Simulation summary

compound	space group	case	functional	result	expt.
coesite (SiO2)	C2/c	-2.4% uniaxial strain along [001]	HSE06+BSE	binding energy of the lowest direct exciton 1.015 eV; refractive index at 589 nm with excitons 1.641	unstrained SiO2 (coesite, monoclinic, C2/c): refractive index = 1.599 (at 589 nm); unstrained SiO2 (α-quartz, P3121): exciton binding energy = 0.6 eV (single crystal, approximate, absorption edge minus first exciton peak)
K2ZnBr4	P21/m	-	r2SCAN+rVV10	mean Bader charge (K) 0.86 e; mean Bader charge (Zn) 1.00 e; mean Bader charge (Br) -0.68 e	-